Computed values

* Tl2SnS3 (C2/m): r2SCAN+D4 formation energy -0.52 eV per atom
* CaPdF6 (R-3): r2SCAN+rVV10 formation energy -2.55 eV per atom
* MgScCuTe₃ (P2₁/m, #11): DFT (PBEsol) formation energy -0.75 eV per atom
* Y₃RhPt₂ (Cmmm, #65): r2SCAN meta-GGA formation energy -1.14 eV per atom
* SrHgSb (C2/m): r2SCAN+rVV10 formation energy -0.78 eV per atom
* Rb2AcTa2O7 (I4/mmm): r2SCAN meta-GGA formation energy -2.99 eV per atom
* Nb₄AlC₂ (Cmcm, #63): DFT (PBEsol) formation energy -0.52 eV per atom
* Cu2CoBr4 (I-42m): r2SCAN+U+rVV10 formation energy -0.46 eV per atom
* Mg₂Sc₃Ag (P4/mmm, #123): r2SCAN+rVV10 formation energy -0.12 eV per atom
* CuV2Se4 (Fd-3m): r2SCAN meta-GGA formation energy -0.77 eV per atom
* MgCrO3 (Pnma): r2SCAN+U formation energy -2.39 eV per atom
* TaTi₃Au₂ (Amm2, #38): DFT (PBEsol) formation energy -0.28 eV per atom
* HgIn₂O₄ (Fd3̄m, #227): r2SCAN meta-GGA formation energy -1.43 eV per atom
* Zr₂SeS₂ (Immm, #71): r2SCAN meta-GGA formation energy -1.72 eV per atom
* CsInTe₂ (C2/c, #15): HSE06 hybrid DFT formation energy -0.91 eV per atom
* Nb2MoTe4 (P21/m): r2SCAN+rVV10 formation energy -0.41 eV per atom
* FeIr₂Co (P4/mmm, #123): HSE06 hybrid DFT (remark: doubtful: it includes the strain energy of another functional's geometry) formation energy -0.03 eV per atom
* Ca₂Rh₄AlSi₃ (P4̄m2, #115): r2SCAN meta-GGA formation energy -0.97 eV per atom
* AlNbO₄ (I4₁md, #109): r2SCAN meta-GGA formation energy -3.03 eV per atom
* PbHg3TeSe3 (Cm): r2SCAN meta-GGA formation energy -0.28 eV per atom
* SiBr₂F₂ (C2/c, #15): r2SCAN+rVV10 formation energy -2.12 eV per atom
* elpasolite Cs₂KEuF₆: r2SCAN+rVV10 formation energy -3.44 eV per atom
* Sr₁.₇₈₆Ba₀.₂₁₄In₂O₅ (Ima2, #46), configurationally random alloy: r2SCAN meta-GGA formation energy -2.35 eV per atom
* inverse Heusler Fe₂CoGa: RPA@PBEsol (remark: doubtful: it includes the strain energy of another functional's geometry) formation energy -0.16 eV per atom